Computed values

HSE06 predicts that a strontium atom occupying a zirconium lattice site complexed with a carbon atom occupying an oxygen lattice site in monoclinic ZrO₂ (P2₁/c) (remark: C_O–Sr_Zr(+4) is lower with its parts further apart; the host may rearrange around C_O–Sr_Zr(+4); C_O–Sr_Zr(+4) may not be converged) has a charge-state transition level (4+/2+) referenced to the VBM of 2.71 eV and a charge-state transition level (4+/2+) under the CBM of 2.50 eV.